DFT results

When Zr5Sn2C3 [R-3m, #166] is calculated with HSE06, the computed E_gap is 0.00 eV.